Compound; Symmetry; Functional; Density of states at the Fermi energy [per eV per atom]
Ti3Nb2Rh2; I4/mmm; r2SCAN; 0.73
orthorhombic LiPd2AgH2; Cmmm; r2SCAN; 0.15
In2Sn4Bi; Cmmm; r2SCAN; 0.53
orthorhombic NaAuGe; Imm2; r2SCAN; 0.26
ScPt2Ge; P63/mmc; r2SCAN; 0.33
Sc2Co12As7; P-6; r2SCAN; 0.37
tetragonal ordered Hf2Sn0.5Si0.5; P4/mcc; r2SCAN; 0.37
orthorhombic CaAg10In2; Fmmm; r2SCAN; 0.29